| formula | space group | functional | result |
|---|---|---|---|
| TiAlO₃ | No. 161 | DFT-LDA | cell volume V (hexagonal axes) 275.9 Å³; number of formula units Z 6 |
| Hf₃W₃Ti₂C₄ | No. 156 | SevenNet-l3i5 (machine-learned potential) | cell volume V (12 atoms) 171.3 Å³ |
| Ge3S2Se2Te2 | P3m1 | r2SCAN+rVV10 | cell volume V 209.8 Å³; number of formula units Z 1 |
| BiTh₃Se₄I | No. 6 | HSEsol | cell volume V (9 atoms) 241.2 Å³ |